{"compound": "D019 MoCo3", "method": "PBEsol+DMFT", "electronic heat capacity coefficient γ [mJ/(mol K²)]": 18.976}
{"compound": "Ti2NbCu12", "space_group": "I4/m", "method": "PBEsol+DMFT", "electronic heat capacity coefficient γ [mJ/(mol K²)]": 27.66}
{"compound": "PtVMoS6", "space_group": "Cm, no. 8", "method": "PBEsol+DMFT", "electronic heat capacity coefficient γ [mJ/(mol K²)]": 8.514}
{"compound": "BaNiGa", "space_group": "P-6m2, no. 187", "method": "PBEsol+DMFT", "electronic heat capacity coefficient γ [mJ/(mol K²)]": 8.979}